Calculated properties

Formula & Symmetry & Functional & Remark & Magnetic moment per formula unit [μB] \\
\hline
orthorhombic Mn$_{6}$Fe$_{2}$Co & Immm & PBEsol & another spin order may be lower & 11.94 \\
trigonal Mn$_{2}$TiO$_{6}$ & P$\bar{3}$1m & r²SCAN & - & 0.00 \\
Pb2NiZn7O10 & P3m1 & PBE+U & another spin order may be lower & 2.0 \\
rhombohedral Li$_{15}$Mg$_{6}$Cu$_{15}$Sb$_{4}$ & R$\bar{3}$m & PBEsol & - & 0.00 \\
triclinic K$_{2}$Ni$_{3}$O$_{6}$(O$_{2}$) & P$\bar{1}$ & r²SCAN+U & - & 0.00 \\
tetragonal WMo$_{2}$Si & P4$_{2}$/mmc & vdW-DF-cx & - & 0.00 \\
tetragonal Mn$_{2}$NiGaN & P4/mmm & r²SCAN & other calculations of this phase find no net moment & 5.35 \\
monoclinic Na$_{3}$AlS$_{3}$ & C2 & r²SCAN+rVV10 & - & 0.00 \\
Nb2VO6 & P42/mnm & r²SCAN & - & 0.00 \\
cubic BaSrNiMoO$_{6}$ & F$\bar{4}$3m & AM05 & other calculations of this phase find no net moment & 2.0 \\
triclinic Cu$_{9}$O$_{2}$(PO$_{4}$)$_{4}$(OH)$_{2}$ & P$\bar{1}$ & r²SCAN & - & 0.00 \\
orthorhombic Ti$_{6}$CuGa$_{5}$ & Cmmm & r²SCAN & - & 1.30 \\
rhombohedral BaPb(BO$_{3}$)$_{2}$ & R$\bar{3}$ & PBE & - & 0.00 \\
orthorhombic PON & I2$_{1}$2$_{1}$2$_{1}$ & r²SCAN & - & 0.00 \\
tetragonal RbPu$_{2}$Cl$_{5}$ & I4/mcm & r²SCAN+U & - & 12.0 \\
Sc2WC3 & P3112 & r²SCAN & - & 0.00 \\